Calculations on Mg₃Zn₄S₇ [R3m] with DFT (r2SCAN) yield a cell volume per atom of 20.9 A^3/atom.
Calculations on TlBi₂₅O₃₉ [P1] with r2SCAN+rVV10 yield a bulk elastic modulus of 59 GPa.
Calculations on NiCuAu₂ [Cmmm] with DFT (r2SCAN) yield a bulk elastic modulus of 168 GPa.
Calculations on VNi [P2₁/m] (+0.8% uniaxial strain along [010]) with SevenNet-l3i5 (machine-learned potential) yield an E_strain of 0.430 meV/atom and an applied uniaxial stress (σ > 0 for tension) of 1.477 GPa.